Simulation summary

Crystal	Space group	Theory	Unit cell volume (6 atoms) [Å³]
chromium thiobromide	Pmmn, No. 59	r2SCAN+rVV10	133.2